First-principles data

formula, space group, method, unit-cell volume (10 atoms) [Å³]
CuGaC4N4, P-43m, MS1, 198.2